{"formula": "La2NSe", "sg": "R3m", "xc": "DFT (r2SCAN)", "net magnetic moment [μB per atom]": 0.20}
{"formula": "strontium yttrium tin oxide Sr2YSnO6", "sg": "P21/c", "xc": "DFT (r2SCAN)", "states at the Fermi level per eV per atom of its element (Sr 4d)": 0.056, "states at the Fermi level per eV per atom of its element (Y 4d)": 0.029, "states at the Fermi level per eV per atom of its element (Sn 5s)": 0.001, "states at the Fermi level per eV per atom of its element (Sn 5p)": 0.006, "states at the Fermi level per eV per atom of its element (O 2p)": 0.85}
{"formula": "cesium mercury indium chloride CsHg2InCl8", "sg": "P-1", "xc": "r2SCAN+rVV10", "field gradient Vzz (Cs) [×10²¹ V/m²]": -9.12, "field gradient's asymmetry (Cs)": 0.71, "quadrupole coupling size (Cs) [MHz]": 0.756, "highest NQR line (Cs) [MHz]": 0.153, "field gradient Vzz (In) [×10²¹ V/m²]": 12.2, "field gradient's asymmetry (In)": 0.91}
{"formula": "Pb2CoTeO6", "sg": "P-1", "xc": "r2SCAN+U", "remark": "has imaginary modes", "most imaginary phonon frequency [cm-1]": -26, "highest phonon frequency [cm-1]": 706}
{"formula": "AgCuMgF6", "sg": "P-31c", "xc": "hybrid DFT (HSE06)", "calculated band gap [eV]": 1.20}
{"formula": "barite-type barium selenate", "case": "gap: HSE06, wavelength: 589, thickness: 500", "xc": "an independent-particle absorption spectrum (r2SCAN+rVV10, shifted to HSE06's gap)", "calculated height of the onset of absorption above the band gap [eV]": 0.56, "refractive index at 589 nm": 1.77, "birefringence at 589 nm": 0.037}
{"formula": "YZn3Ga4", "sg": "P4/mmm", "xc": "DFT-PBEsol", "density of states within about 0.2 eV of the Fermi level [states/eV per atom]": 0.177}
{"formula": "hafnium gallium nitride Hf10Ga6N", "sg": "P-31m", "xc": "hybrid DFT (HSE06)", "density of states within about 0.4 eV of the Fermi level [states/eV per atom]": 0.512}
{"formula": "In0.4375Ga0.5625As/In0.4375Al0.3125Ga0.25P heterostructure, coherently strained to (001)-oriented GaAs0.9375P0.0625", "xc": "HSE06 + SOC", "hole barrier from the first layer into the second [eV]": 0.826, "calculated first layer's gap [eV]": 0.788}
{"formula": "indium aluminum nitride In2AlN3", "sg": "P3m1", "xc": "DFT (LDA)", "volume [Å³ per atom]": 13.5}
{"formula": "Mo3Ir", "sg": "Pm-3n", "case": "(100) surface", "xc": "DFT (r2SCAN)", "surface energy [J/m²]": 3.00}
{"formula": "K3TaPoSe3", "sg": "R3m", "xc": "r2SCAN+rVV10", "volume [Å³ per atom]": 33.9}